crystal; symmetry; theory; remark; result
Y3In3Al; C2/m; DFT (r2SCAN); -; average volume per atom 26.1 Å³/atom
Fe2As2O7; C2/m; rev-vdW-DF2; doubtful: it includes the strain energy of another functional's geometry; E_form -1.19 eV/atom